LAK predicts that rhombohedral Bi2Ga2AlSb5 (space group No. 160) (on the lattice of In2Ga2AlSb5) has a D(E) averaged from about 0.2 eV below to about 0.2 eV above E_F of 0.342 states/eV per atom.

r²SCAN+D3(BJ) predicts that HfTiVTe6 (space group P3m1) (+0.8% biaxial strain in the (0001) plane) has a D(E) averaged from about 0.2 eV below to about 0.2 eV above E_F of 0.514 states/eV per atom, an electron spin polarization in an energy window around E_F of 45.92 %, a maximum spin magnetic moment on a single atom of 1.740 Bohr magnetons, a strain-induced change in total energy of 0.793 meV atom⁻¹ and a ⟨σ_∥⟩ (tension positive) of 0.603 GPa.